Task: estimate the r2SCAN result for skutterudite-type NiP3.
Answer: bulk modulus 127 GPa

Q: What does r2SCAN give for tetragonal Rb2TiV2O8 (P4bm)?
A: The bulk modulus is 40 GPa.

Task: estimate the HSE06 result for hexagonal MoNiRu (P-6m2).
Answer: bulk modulus 284 GPa

Q: What does r2SCAN give for tetragonal Sr3Zr2O7 (I4/mmm)?
A: The bulk modulus is 140 GPa.

Task: estimate the r2SCAN+rVV10 result for triclinic C30H28B2N2O4 (P-1).
Answer: bulk modulus 13 GPa

Task: estimate the r2SCAN result for Cs2S2O6 (P63mc).
Answer: bulk modulus 15 GPa
When Cs2S2O6 (hexagonal) is measured, the bulk modulus is 14.97 GPa (293 K, adiabatic, Hill average of single-crystal constants, optical).

Task: estimate the r2SCAN result for Co2CuGe2 (P-6m2).
Answer: bulk modulus 151 GPa

Task: estimate the r2SCAN result for ScNiGe (Pnma).
Answer: bulk modulus 133 GPa

Q: What does r2SCAN give for Sr2Co3RuGe4 (P-4m2)?
A: The bulk modulus is 76 GPa.

Task: estimate the SevenNet-l3i5 (machine-learned potential) result for tetragonal FeCo4ZnGa2 (P4/mmm).
Answer: bulk modulus 178 GPa

Q: What does r2SCAN give for Sr3Mg2 (P4/mmm)?
A: The bulk modulus is 18 GPa.

Task: estimate the r2SCAN result for orthorhombic NbGaGe (Cmcm).
Answer: bulk modulus 145 GPa